| Compound | Space group | Case | Method | Result |
|---|---|---|---|---|
| YCo<sub>2</sub>B<sub>2</sub> | I4/mmm, no. 139 | neutral yttrium vacancy defect, Y-rich | r²SCAN | defect formation energy without geometry optimisation 4.82 eV; change in total magnetization 0.0 Bohr magnetons |
| orthorhombic CaMnO<sub>3</sub>(010) grown on orthorhombic CaTiO<sub>3</sub>(010) | - | - | r2SCAN+rVV10 | ideal work of separation (W<sub>sep</sub>) 3.46 J/m²; smallest cross-interface atomic separation 1.86 Å; interfacial dipole 3.01 eV |